r2SCAN with HSE06 band edges gives F on O's site in InO (I4/mmm) (in the growth that favours it most) a formation energy ΔEf with the Fermi level at the center of the bandgap of -0.53 eV.
DFT (r2SCAN) predicts that tetragonal Y2ScAlO (P4/mmm) has a volume of 20 Å³/atom.
r2SCAN+rVV10 predicts that rhombohedral Li3SmTe3 (R-3) has a Vzz at the Li nucleus of -0.019 ×10²¹ V/m², an asymmetry parameter η of the Li EFG tensor of 0.45, an unsigned quadrupole coupling constant (QCC) of Li of 0.018 MHz, a highest NQR transition frequency for Li of 0.010 MHz, a Vzz at the Te nucleus of -4.27 ×10²¹ V/m² and an asymmetry parameter η of the Te EFG tensor of 0.81.
r2SCAN+rVV10 predicts that monoclinic Hg2PCl2 (C2/m) has a stiffness matrix element C11 of 70.4 GPa, a stiffness matrix element C12 of 54.0 GPa, a stiffness matrix element C13 of 40.8 GPa, a stiffness matrix element C22 of 79.5 GPa, a stiffness matrix element C23 of 42.0 GPa and a stiffness matrix element C33 of 115 GPa.